First-principles data

According to r2SCAN+rVV10, Cs2RbRhO2 (Pnnm) has an effective mass of electrons of 20.00 m0.